Calculated properties

[PET-OMat-S (machine-learned potential)] half-Heusler ZrPdGe: unit cell volume = 235.1 Å³, number of atoms in the cell = 12
[PBE+D3(BJ)] CdI2-type SnSe2: unit cell volume (3 atoms) = 76.70 Å³
[HSE06+D3] NS3F [Pc]: unit cell volume (Z = 2) = 211.0 Å³
[r2SCAN+rVV10] BaGaSiH [P3m1]: volume of the unit cell = 81.84 Å³, number of formula units Z = 1
[rSCAN] rutile (TiO2): unit-cell volume (Z = 2) = 62.43 Å³
[PBEsol] YP6 [Pm-3m]: volume of the unit cell = 173.0 Å³, number of atoms in the cell = 7
[r2SCAN] TaTi3Si4 (tantalum titanium silicide) [Pmmm]: unit cell volume = 118.3 Å³, number of atoms in the cell = 8
[r2SCAN] Fe2Al intermetallic [C2/m]: unit cell volume = 225.0 Å³, number of formula units Z = 6
[PBEsol] Ca2Rh3Cu2B4 (calcium rhodium copper boride) [Fmmm]: unit cell volume = 572.7 Å³, number of atoms in the cell = 44
[LDA] Cr3SnO8 [C2/m]: conventional cell volume = 234.0 Å³, number of formula units Z = 2, volume per atom = 9.750 Å³
[PBEsol] VAu5 intermetallic [Amm2]: unit cell volume = 197.8 Å³, number of atoms in the cell = 12
[r2SCAN+rVV10] Cs2Li5Bi2 intermetallic [P-3m1]: conventional cell volume = 302.0 Å³, number of formula units Z = 1